Calculated properties

AmHg₂Cd (Fm3̄m) by DFT-r2SCAN (remark: One compound that might be among its lowest competing phases, Am13Cd58 (structure by analogy, space group P6_3/mmc, with 142 atoms in its primitive cell), went uncalculated, so the energy above the hull may be too low) → E_hull 0.0 meV atom⁻¹
AgCu₃Al₄ (Cmmm) by DFT-r2SCAN → calculated bandgap energy 0.00 eV
MoPtAl₂ (P4/mmm), (001) plane strained biaxially by -3% by DFT-r2SCAN → V/N 14.4 A^3/atom
HfGeS₄ (I4₁/a) by TASK → calculated min. direct gap 1.158 eV